Within DFT-r2SCAN, Ba7PdB6O18 (R-3) (remark: without LO-TO splitting) is found to have an ω_max(Γ) of 1322 cm-1.